r2SCAN gives Hf2PdGa (Amm2) an energy above hull (E_hull) of 54 meV/atom, a cohesive energy of 5.51 eV per atom, a DOS at the Fermi level of 0.79 per eV per atom, a γ_band of 7.40 mJ/(mol K²), a density of 11.99 g cm⁻³ and a formation energy with SOC of -0.592 eV per atom.

r2SCAN gives Hf2MoCo intermetallic (Fm-3m, No. 225) an energy above hull (E_hull) of 133 meV/atom, a cohesive energy of 5.91 eV per atom, a DOS at the Fermi level of 0.69 per eV per atom, a γ_band of 6.48 mJ/(mol K²), a density of 12.61 g cm⁻³ and a formation energy with SOC of -0.148 eV per atom.

r2SCAN gives BaSc2Pt2 intermetallic (I4/mmm, No. 139) an energy above hull (E_hull) of 57 meV/atom, a cohesive energy of 5.30 eV per atom, a DOS at the Fermi level of 0.72 per eV per atom, a γ_band of 8.50 mJ/(mol K²), a density of 8.40 g cm⁻³ and a formation energy with SOC of -1.002 eV per atom.

r2SCAN predicts that BaSrLa2 intermetallic (P4mm, No. 99) has an energy above hull (E_hull) of 81 meV/atom, a cohesive energy of 2.85 eV per atom, a DOS at the Fermi level of 0.94 per eV per atom, a γ_band of 8.92 mJ/(mol K²) and a density of 4.35 g cm⁻³.

r2SCAN predicts that titanium niobium tin nitride (Ti3NbSn2N2) (P3m1, No. 156) has an energy above hull (E_hull) of 76 meV/atom, a cohesive energy of 5.62 eV per atom, a DOS at the Fermi level of 0.58 per eV per atom, a γ_band of 10.88 mJ/(mol K²), a density of 7.07 g cm⁻³ and a formation energy with SOC of -1.042 eV per atom.

r2SCAN gives YSc2Zn9 intermetallic (R-3m, No. 166) an energy above hull (E_hull) of 0.0 meV/atom, a cohesive energy of 2.50 eV per atom, a DOS at the Fermi level of 0.56 per eV per atom, a γ_band of 15.8 mJ/(mol K²) and a density of 6.42 g cm⁻³.

r2SCAN gives Ru2PtGa4 intermetallic (I4/mmm, No. 139) an energy above hull (E_hull) of 93 meV/atom, a cohesive energy of 4.64 eV per atom, a DOS at the Fermi level of 0.43 per eV per atom, a γ_band of 7.07 mJ/(mol K²), a density of 10.55 g cm⁻³ and a formation energy with SOC of -0.399 eV per atom.

r2SCAN gives InGa2Sn (Pmmn) an energy above hull (E_hull) of 116 meV/atom, a cohesive energy of 2.72 eV per atom, a DOS at the Fermi level of 0.44 per eV per atom, a γ_band of 4.12 mJ/(mol K²), a density of 6.75 g cm⁻³ and a formation energy with SOC of 0.117 eV per atom.

r2SCAN gives NbCrPd6 intermetallic (P4/mmm, No. 123) an energy above hull (E_hull) of 0.0 meV/atom, a cohesive energy of 4.64 eV per atom, a DOS at the Fermi level of 0.41 per eV per atom, a γ_band of 7.76 mJ/(mol K²) and a density of 10.78 g cm⁻³.

r2SCAN gives TaNbVRu intermetallic (F-43m, No. 216) an energy above hull (E_hull) of 39 meV/atom, a cohesive energy of 6.62 eV per atom, a DOS at the Fermi level of 0.47 per eV per atom, a γ_band of 4.48 mJ/(mol K²), a density of 11.31 g cm⁻³ and a formation energy with SOC of -0.284 eV per atom.

r2SCAN predicts that Ta3Nb intermetallic (Fm-3m, No. 225) has an energy above hull (E_hull) of 10 meV/atom, a cohesive energy of 7.57 eV per atom, a DOS at the Fermi level of 1.27 per eV per atom, a γ_band of 12.00 mJ/(mol K²), a density of 14.62 g cm⁻³ and a formation energy with SOC of 0.002 eV per atom.

r2SCAN predicts that LaSc3Ga4 intermetallic (Pmma, No. 51) has an energy above hull (E_hull) of 126 meV/atom, a cohesive energy of 4.00 eV per atom, a DOS at the Fermi level of 0.58 per eV per atom, a γ_band of 10.88 mJ/(mol K²) and a density of 5.54 g cm⁻³.

r2SCAN gives Mg3Pt2Zn intermetallic (Pnma, No. 62) an energy above hull (E_hull) of 29 meV/atom, a cohesive energy of 3.68 eV per atom, a DOS at the Fermi level of 0.30 per eV per atom, a γ_band of 4.32 mJ/(mol K²), a density of 8.71 g cm⁻³ and a formation energy with SOC of -0.664 eV per atom.

r2SCAN gives La8Ag2Ga intermetallic (C2/m, No. 12) an energy above hull (E_hull) of 20 meV/atom, a cohesive energy of 3.86 eV per atom, a DOS at the Fermi level of 0.90 per eV per atom, a γ_band of 23.2 mJ/(mol K²) and a density of 6.65 g cm⁻³.

r²SCAN+U predicts that copper nickel fluoride (Cu2NiF5) (Cmcm, No. 63) has an energy above hull (E_hull) of 130 meV/atom, a DOS at the Fermi level of 0.32 per eV per atom, a γ_band of 6.16 mJ/(mol K²) and a density of 4.55 g cm⁻³.

r2SCAN gives SrMg7Zn5 intermetallic (Imm2, No. 44) an energy above hull (E_hull) of 10 meV/atom, a cohesive energy of 1.75 eV per atom, a DOS at the Fermi level of 0.30 per eV per atom, a γ_band of 9.4 mJ/(mol K²) and a density of 3.75 g cm⁻³.

r2SCAN gives strontium zinc germanide (SrZnGe) (P-6m2, No. 187) an energy above hull (E_hull) of 30 meV/atom, a cohesive energy of 2.98 eV per atom, a DOS at the Fermi level of 0.34 per eV per atom, a γ_band of 2.37 mJ/(mol K²) and a density of 5.07 g cm⁻³.

r2SCAN gives La6YSc (P4/mmm) an energy above hull (E_hull) of 31 meV/atom, a cohesive energy of 3.94 eV per atom, a DOS at the Fermi level of 1.18 per eV per atom, a γ_band of 22.24 mJ/(mol K²) and a density of 5.67 g cm⁻³.

r²SCAN+U predicts that barium manganese scandium oxide (Ba4Mn3ScO12) (R-3m, No. 166) has an energy above hull (E_hull) of 0.0 meV/atom, a DOS at the Fermi level of 0.45 per eV per atom, a γ_band of 21.4 mJ/(mol K²) and a density of 5.94 g cm⁻³.

As measured, PuGe2 (I41/amd) has a density of 10.6 g/cm³ (theoretical). r2SCAN predicts that plutonium germanide (PuGe2) (I41/amd, No. 141) has an energy above hull (E_hull) of 60 meV/atom, a cohesive energy of 4.14 eV per atom, a DOS at the Fermi level of 0.62 per eV per atom, a γ_band of 4.35 mJ/(mol K²), a density of 9.86 g cm⁻³ and a formation energy with SOC of -0.442 eV per atom.

r2SCAN predicts that TiRh4Al3 (P4/mmm) has an energy above hull (E_hull) of 11 meV/atom, a cohesive energy of 5.76 eV per atom, a DOS at the Fermi level of 0.51 per eV per atom, a γ_band of 9.60 mJ/(mol K²) and a density of 8.24 g cm⁻³.

r2SCAN gives TiTa intermetallic (P4/mmm, No. 123) an energy above hull (E_hull) of 79 meV/atom, a cohesive energy of 6.25 eV per atom, a DOS at the Fermi level of 1.43 per eV per atom, a γ_band of 6.74 mJ/(mol K²), a density of 10.74 g cm⁻³ and a formation energy with SOC of 0.069 eV per atom.

r2SCAN gives V2Cr4Ga3N3 (C2/c) an energy above hull (E_hull) of 50 meV/atom, a cohesive energy of 4.46 eV per atom, a DOS at the Fermi level of 0.25 per eV per atom, a γ_band of 7.1 mJ/(mol K²) and a density of 6.59 g cm⁻³.

r2SCAN gives Cr2Sc2Ge2C (C2/m, No. 12) an energy above hull (E_hull) of 46 meV/atom, a cohesive energy of 4.86 eV per atom, a DOS at the Fermi level of 0.38 per eV per atom, a γ_band of 6.23 mJ/(mol K²) and a density of 5.45 g cm⁻³.

r2SCAN predicts that lanthanum silver copper fluoride (LaAg2CuF8) (P-1, No. 2) has an energy above hull (E_hull) of 82 meV/atom, a cohesive energy of 4.14 eV per atom, a DOS at the Fermi level of 0.39 per eV per atom, a γ_band of 11.2 mJ/(mol K²) and a density of 5.44 g cm⁻³.

r2SCAN gives Hf2FeCo (P4/mmm) an energy above hull (E_hull) of 29 meV/atom, a cohesive energy of 5.80 eV per atom, a DOS at the Fermi level of 0.42 per eV per atom, a γ_band of 4.00 mJ/(mol K²), a density of 12.49 g cm⁻³ and a formation energy with SOC of -0.285 eV per atom.

r2SCAN gives palladium aluminum silicide (PdAl4Si) (R-3m, No. 166) an energy above hull (E_hull) of 28 meV/atom, a cohesive energy of 4.16 eV per atom, a DOS at the Fermi level of 0.30 per eV per atom, a γ_band of 4.20 mJ/(mol K²) and a density of 3.84 g cm⁻³.

r2SCAN gives TaNb6Bi intermetallic (Pm-3, No. 200) an energy above hull (E_hull) of 0.0 meV/atom, a cohesive energy of 6.15 eV per atom, a DOS at the Fermi level of 0.48 per eV per atom, a γ_band of 9.04 mJ/(mol K²), a density of 10.44 g cm⁻³ and a formation energy with SOC of -0.033 eV per atom.

r2SCAN gives palladium germanide (PdGe2) (Fm-3m, No. 225) an energy above hull (E_hull) of 150 meV/atom, a cohesive energy of 4.08 eV per atom, a DOS at the Fermi level of 0.34 per eV per atom, a γ_band of 2.40 mJ/(mol K²) and a density of 7.69 g cm⁻³.

r2SCAN gives Y3Mg3Ir2Ga intermetallic (P-62m, No. 189) an energy above hull (E_hull) of 59 meV/atom, a cohesive energy of 4.45 eV per atom, a DOS at the Fermi level of 0.48 per eV per atom, a γ_band of 10.17 mJ/(mol K²), a density of 6.96 g cm⁻³ and a formation energy with SOC of -0.599 eV per atom.

r2SCAN predicts that lanthanum magnesium palladium phosphide (La2MgPd3P4) (P-4m2, No. 115) has an energy above hull (E_hull) of 79 meV/atom, a cohesive energy of 4.61 eV per atom, a DOS at the Fermi level of 0.32 per eV per atom, a γ_band of 7.5 mJ/(mol K²) and a density of 6.64 g cm⁻³.

r2SCAN gives titanium silver carbide (Ti2AgC) (P63/mmc, No. 194) an energy above hull (E_hull) of 55 meV/atom, a cohesive energy of 5.49 eV per atom, a DOS at the Fermi level of 0.62 per eV per atom, a γ_band of 5.84 mJ/(mol K²) and a density of 6.34 g cm⁻³.